1. full-Heusler Sr2AuBi: r²SCAN crystal density 7.62 g/cm^3, E_hull (compound itself excluded from the hull) 37 meV atom⁻¹, E_coh 3.30 eV atom⁻¹
2. InGaAlAs3 [C2], Sn substituting for As (next to 1 Al, 1 Ga and 2 In), 1 in 18: optB88-vdW (remark: doubtful: it includes the strain energy of another functional's geometry) energy of substitution 1.60 eV
3. tetragonal Mg2Ir5GeB2 [No. 127]: r²SCAN Ir 5d orbital occupancy per atom 8.1, normalized first moment of the occupied Ir 5d projected density of states about E_F -3.63 eV, Ge 4s orbital occupancy per atom 1.3, normalized first moment of the occupied Ge 4s projected density of states about E_F -10.64 eV, Ge 4p orbital occupancy per atom 2.9, normalized first moment of the occupied Ge 4p projected density of states about E_F -5.34 eV
4. cubic indium gallium arsenide (InGa3As4) [No. 215], V_As center: r2SCAN+rVV10 with HSE06 band edges no. of unpaired e⁻ (charge +1) 0.00, no. of unpaired e⁻ (charge 0) 1, no. of unpaired e⁻ (charge -1) 0.00, no. of unpaired e⁻ (charge -2) 1
5. trigonal Ga6PAs4Sb [No. 156]: GGA-PBEsol formation energy from the elements -0.26 eV atom⁻¹
6. Al0.5Ga0.5As/In0.25Ga0.75P heterojunction, pseudomorphic on Al0.5Ga0.5As(001): HSE06 with spin–orbit coupling barrier height for electrons going from the first layer to the second layer -0.138 eV, barrier height for holes going from the first layer to the second layer 0.079 eV, calculated bandgap of the first layer 1.955 eV, calculated bandgap of the second layer 1.896 eV
7. trigonal potassium zinc nickel fluoride (K3Zn2NiF9) [No. 164]: HSE06 maximum magnitude of the atomic-sphere moment μ(Ni) 1.76 μB
8. orthorhombic magnesium rhodium germanide (Mg2Rh2Ge) [No. 71]: r²SCAN Rh 4d orbital occupancy per atom 8.7, normalized first moment of the occupied Rh 4d projected density of states about E_F -2.56 eV, Ge 4s orbital occupancy per atom 1.5, normalized first moment of the occupied Ge 4s projected density of states about E_F -9.36 eV, Ge 4p orbital occupancy per atom 3.0, normalized first moment of the occupied Ge 4p projected density of states about E_F -4.21 eV
9. monoclinic sodium zirconium selenide (Na2ZrSe3) [No. 12]: r2SCAN shifted to the HSE06 gap calculated energy difference ΔE (absorption onset minus band gap) 0.42 eV, lowest photon energy with direct absorption coefficient α_dir ≥ 10 μm⁻¹ 2.65 eV, direct absorption coefficient at 589 nm 0.00 per μm, theoretical maximum power conversion efficiency of a 0.5 μm thick solar cell from direct absorption 9.6 %
10. monoclinic PdTeO3 [No. 12]: r2SCAN+rVV10 shifted to the HSE06 gap calculated energy difference ΔE (absorption onset minus band gap) 0.91 eV, lowest photon energy with direct absorption coefficient α_dir ≥ 10 μm⁻¹ 3.31 eV, direct absorption coefficient at 589 nm 0.16 per μm, theoretical maximum power conversion efficiency of a 0.5 μm thick solar cell from direct absorption 8.9 %
11. tetragonal Hf2Pd2InBi intermetallic [No. 122]: r²SCAN Hf 5d orbital occupancy per atom 2.8, centroid of the occupied Hf 5d PDOS (E_VBM = 0) -2.33 eV, Pd 4d orbital occupancy per atom 9.1, centroid of the occupied Pd 4d PDOS (E_VBM = 0) -4.11 eV, In 5s orbital occupancy per atom 1.1, centroid of the occupied In 5s PDOS (E_VBM = 0) -5.97 eV
12. monoclinic ErCrO4(OH) [No. 14]: r²SCAN volume 11.6 Å^3/atom
13. orthorhombic Y4Te3Se [No. 65]: r2SCAN+rVV10 unscreened Drude plasma frequency ħω_p 3.19 eV, lowest of the three principal unscreened plasma energies 2.49 eV, lowest plasmon energy ħω_pl 15.99 eV, quasi-static Q_LSPR (−ε_1/ε_2) at 633 nm 0.41, solar absorptance at zero transmittance 49 %, T_lum (film thickness 10 nm) 62 %
14. MgVRh [I4/mmm]: r²SCAN average Bader charge of Mg 1.21 e, average Bader charge of V 0.71 e, average Bader charge of Rh -1.93 e
15. rhombohedral nickel gallium vanadium selenide (NiGaV3Se8) [No. 160], at 300 K: r²SCAN lattice thermal conductivity κ_L 2.7 W/(m·K), k_L (no isotope scattering) 2.7 W/(m·K), κ_L at 100 nm grain size 1.7 W/(m·K), thermal diffusivity α (lattice only) 1.5 mm²/s, C_V 1.87 MJ/(m³ K), heat-capacity-weighted relative anharmonic linewidth (% of phonon frequency) 2.2
16. L10 FePd, spins parallel: r²SCAN magnetic moment per atom 1.75 μ_B/atom; vs expt.: FePd (disordered fcc, Fm-3m): saturation moment per atom = 1.5 μB (298 K, atomically disordered)
17. trigonal indium tin chromium fluoride (InSnCrF6) [No. 143]: rVV10 (remark: doubtful) lattice parameter c 4.948 Å
18. hexagonal titanium gallium antimonide (Ti6GaSb2) [No. 189]: r²SCAN Ti 3d PDOS at E_F (states/eV/Ti atom) 0.63, Ga 4s PDOS at E_F (states/eV/Ga atom) 0.007, Ga 4p PDOS at E_F (states/eV/Ga atom) 0.071, Sb 5s PDOS at E_F (states/eV/Sb atom) 0.001, Sb 5p PDOS at E_F (states/eV/Sb atom) 0.090
19. Ag2HgSiTe4 [I-42m]: HSE06 calculated lowest direct bandgap 0.67 eV
20. tetragonal gallium hafnium telluride (GaHfTe) [No. 129]: r²SCAN Ga 4s orbital occupancy per atom 1.1, normalized first moment of the occupied Ga 4s projected density of states about E_F -6.03 eV, Ga 4p orbital occupancy per atom 2.2, normalized first moment of the occupied Ga 4p projected density of states about E_F -2.66 eV, Hf 5d orbital occupancy per atom 3.1, normalized first moment of the occupied Hf 5d projected density of states about E_F -2.46 eV
21. rhombohedral SnGe4S3Te2 [No. 160], +0.8% biaxial strain in the (0001) plane: r²SCAN cell parameter a 4.025 Å, lattice parameter c 53.04 Å, crystal density 5.093 g/cm^3, mean NN distance 2.686 Å, minimum first-shell coordination distance d_min of S 2.582 Å, longest S–neighbour distance in the first coordination sphere 3.114 Å
22. orthorhombic barium manganese tantalum oxide (Ba4MnTaO8) [No. 65]: r2SCAN+U E_above_hull 0.0 meV atom⁻¹, crystal density 6.82 g/cm^3, formation energy E_f calculated with spin–orbit coupling (SOC) -3.055 eV atom⁻¹
23. HfTe4 [P21/m]: r2SCAN+rVV10 crystal density 6.90 g/cm^3, E_coh 3.91 eV atom⁻¹
24. orthorhombic Cd3Zn2TeSe4 [No. 44]: r2SCAN+rVV10 stiffness matrix element C11 81.7 GPa, stiffness matrix element C12 31.2 GPa, stiffness matrix element C13 44.4 GPa, stiffness matrix element C22 92.9 GPa, stiffness matrix element C23 50.3 GPa, stiffness matrix element C33 67.3 GPa
25. orthorhombic potassium vanadium oxide (KVO3) [No. 57], temperature: 300: Boltzmann equation in r2SCAN+U mean fractional linewidth ⟨Γ/ω⟩ at T = 300 K from the r2SCAN+U phonon Boltzmann equation 9.73 %
26. YV0.5Al0.5O3 [No. 62], random solid solution: r2SCAN+U mixing energy per atom (ΔE_mix) 9.9 meV atom⁻¹, interaction parameter Ω 0.198 eV per shared site, net spin moment m_s 0.20 μ_B/atom, crystal density 5.43 g/cm^3, unit-cell volume increase over the Vegard value 0.2 %
27. monoclinic protactinium oxide (Pa2O5) [No. 15]: r²SCAN electron mass parallel to the b-axis 2.0 m₀, electron mass parallel to the c-axis 2.0 m₀
28. YCo2Sb2 [I4/mmm]: r²SCAN (remark: metallic, and in good metals electrons carry most of the heat) B/G 2.60, longitudinal sound velocity v_L 4.58 km s⁻¹, shear sound velocity 2.31 km s⁻¹, mean sound speed 2.59 km s⁻¹, T_D 288 K, glass limit of κ_lat 0.71 W/(m·K)
29. rhombohedral titanium vanadium oxide (TiV3O6) [No. 146]: TASK DOS near E_F (about ±0.4 eV) 0.462 states/eV per atom, degree of spin polarisation around E_F 99.98 %, maximum local spin moment 2.269 μB
30. wolframite-type ScNbO4 [No. 13], Pb_Sc center, 1 in 4: r2SCAN+rVV10 energy of substitution 8.03 eV
31. tetragonal potassium thallium tantalum telluride (K2TlTaTe4) [No. 82]: r2SCAN+rVV10 shifted to the HSE06 gap refractive index in the long-wavelength limit 2.55, ε_∞ 6.49, real refractive index (589 nm) 3.43, long-wavelength birefringence 0.307, birefringence (λ = 589 nm) 0.787, lowest photon energy with direct absorption coefficient α_dir ≥ 1 μm⁻¹ 1.89 eV
32. tetragonal ZrSiO4 [No. 141], N_O–Y_Zr pair: HSE06 (remark: the host may rearrange around N_O–Y_Zr(+1)) complex binding energy (positive if bound) for (N_O-Y_Zr)^+1 formed from N_O^+2 + Y_Zr^-1 0.73 eV